DFT results

r2SCAN run on Sn4IrNi2 (#12) finished: rigidity modulus = 52.9 GPa, E = 139 GPa, Poisson ratio (ν) = 0.31, volumetric mass density = 10 g/cm³, bulk modulus of elasticity = 124 GPa, A^U = 0.44